DFT results

GGA-PBEsol predicts that NaLiZnGeSe4 in Pc, no. 7 has a bulk modulus of 33 GPa.
r2SCAN+U+rVV10 gives MgCo2Al6O12 in I4_1/amd, no. 141 a bulk modulus of 211 GPa.
HSE03 gives SrCa2Zr3N6 in C2/m a bulk modulus of 172 GPa.
EAM (force field) predicts that Ti6PdPt in Pm-3, no. 200 has a bulk modulus of 128 GPa.
r2SCAN+rVV10 gives Ca4ScSe5 in I4/mmm, no. 139 a bulk modulus of 59 GPa.
HSE gives TaZn2 in Fd-3m, no. 227 a bulk modulus of 159 GPa.
r²SCAN gives Y2PdPt3Si4 in P-4m2, no. 115 a bulk modulus of 163 GPa.
PET-MAD-S 1.6 (machine-learned potential) predicts that Ba2Cu2In in Immm, no. 71 has a bulk modulus of 34 GPa.
r²SCAN gives Dion–Jacobson layered perovskite RbCa2Ta3O10 a bulk modulus of 103 GPa.
r²SCAN gives Mg2Co3As in R-3m, no. 166 a bulk modulus of 119 GPa.
r2SCAN+U gives SmCu3Fe4O12 in Im-3, no. 204 a bulk modulus of 210 GPa.
r²SCAN gives Fe3PdSb8 in P2/m, no. 10 a bulk modulus of 84 GPa.
WC predicts that Sr2TeCl2 in P-3m1, no. 164 has a bulk modulus of 37 GPa.
OFR2 predicts that AuGa2 in Fm-3m has a bulk modulus of 100 GPa.
r²SCAN predicts that TaNbO4 in C2/m, no. 12 has a bulk modulus of 188 GPa.
r²SCAN predicts that MnCoCuGe2 in Pmma, no. 51 has a bulk modulus of 135 GPa.
r²SCAN gives InMoO3 in P-1, no. 2 a bulk modulus of 159 GPa.
HSEsol gives CsCl-type TmCd in Pm-3m a bulk modulus of 69 GPa.
r2SCAN+rVV10 gives GeSi2As3 in C2/m, no. 12 a bulk modulus of 33 GPa.
r²SCAN predicts that Hf5ZrC5 in Cm has a bulk modulus of 206 GPa.
r²SCAN gives Y3ONS2 in C2/m a bulk modulus of 90 GPa.
r2SCAN+U gives CaBi2FeO6 in R3, no. 146 a bulk modulus of 112 GPa.
r²SCAN predicts that YSb3Se6 in P2_1/m, no. 11 has a bulk modulus of 23 GPa.
MACE-MPA-0 (machine-learned potential) predicts that MnCo8Pt2Pd in Amm2, no. 38 has a bulk modulus of 190 GPa.